Y5Ni10Cu2 (No. 44) was studied in DFT-r2SCAN, where its unit-cell volume equals 531.8 Å³ and its number of atoms in the cell equals 34. Within MACE-MPA-0 (machine-learned potential), TaVGe (Pnma) is found to have a unit cell volume (Z = 4) of 181.4 Å³. Hf4SnSe5Te5 (No. 156) was studied in r²SCAN+rVV10, where its unit cell volume equals 425.7 Å³, its number of formula units Z equals 1 and its volume per atom equals 28.38 Å³. Within DFT-r2SCAN, Ga4AsSb3 (No. 38) is found to have a conventional cell volume of 437.4 Å³, a number of formula units Z of 2 and a volume per atom of 27.34 Å³. In2Ga3P4Sb (No. 160) was studied in DFT-HSE06, where its volume of the conventional unit cell (hexagonal axes) equals 724.7 Å³ and its number of formula units Z equals 3. Within DFT-PBEsol, Ca2AuIn3 (No. 8) is found to have a unit cell volume of 297.2 Å³ and a number of atoms in the cell of 12. Within DFT-r2SCAN, Zr2Ru5AlB2 (No. 127) is found to have a unit cell volume of 266.2 Å³, a number of formula units Z of 2 and a volume per atom of 13.31 Å³. Within DFT-r2SCAN, CuTiTeO6 (No. 5) is found to have a volume of the conventional unit cell (Z = 2) of 202.1 Å³. Within MACE-MPA-0 (machine-learned potential), CoNi2Si6 (No. 71) is found to have a volume of the conventional unit cell of 238.1 Å³ and a number of formula units Z of 2. InGa2PAs2 (No. 119) was studied in DFT-HSE06, where its unit cell volume equals 285.3 Å³, its number of atoms in the cell equals 12 and its volume per atom equals 23.77 Å³. In4AlPAs4 (Cm) was studied in SevenNet-l3i5 (machine-learned potential), where its volume of the conventional unit cell (20 atoms) equals 553.5 Å³. Within DFT (LDA), strontiofluorite (SrF2) is found to have a unit-cell volume (Z = 4) of 182.1 Å³.